Calculated properties

Crystal & Symmetry & Case & Functional & Remark & Result & experiment \\
\hline
chalcopyrite In$_{0.5}$Ga$_{0.5}$P & - & - & HSE06 & - & computed band gap 2.04 eV & In0.5Ga0.5P (phase not stated): band gap 1.8 eV \\
CaPd$_2$As$_2$ & I4/mmm, no. 139 & - & MACE-MPA-0 (machine-learned potential) & - & volume 19.4 Å³ per atom & - \\
CsCaLuF$_6$ & F-43m, no. 216 & - & r2SCAN+rVV10 & - & density 4.52 g/cm³; energy above competing phases 82 meV/atom; cohesive energy 5.45 eV/atom & - \\
Li$_2$GeI$_4$ & Fmm2, no. 42 & - & r²SCAN & - & net moment 0.00 μB per atom & - \\
TaO$_2$I & Cmcm, no. 63 & - & r2SCAN+rVV10 & - & static permittivity 59.8 & - \\
NaFe$_2$F$_6$ & P2, no. 3 & - & r2SCAN+U & the magnetic order is undecided & largest atomic moment 4.04 μB; magnetisation 0.00 T; lead of parallel spins over the best other order -27.3 meV per magnetic atom & - \\
mottramite (PbCuVO$_4$(OH)) & - & - & r²SCAN & - & largest altermagnetic splitting 0.10 eV; mean altermagnetic splitting 0.013 eV; lead of the best altermagnetic order over the best other 1.2 meV per magnetic atom & - \\
PdZn & P4/mmm, no. 123 & fixed NiZn cell & PET-OMAD-S (machine-learned potential) & - & bulk modulus 386 GPa & - \\
LiCdSb$_3$O$_6$ & R3, no. 146 & - & r²SCAN & - & density 5.22 g/cm³; cohesive energy 3.77 eV/atom & - \\
MnSb$_2$F$_{12}$ & P-1, no. 2 & two-dimensional crystal, N = 2 layers & rVV10 & - & cleavage energy 0.27 J/m² & - \\
Ba$_{13}$O & R3, no. 146 & nonmagnetic calculation & r²SCAN & - & density 3.36 g/cm³; cohesive energy 2.45 eV/atom; states at Fermi level 1.337 per eV per atom & - \\
LaGeH & Cmcm & - & r2SCAN with the coupling to phonons & - & Sommerfeld coefficient γ in r2SCAN 1.30 mJ/(mol K²) & - \\